First-principles data

[WC] Ca2ScTaO6 (I4/m) (remark: doubtful): average electron effective mass = 0.91 m0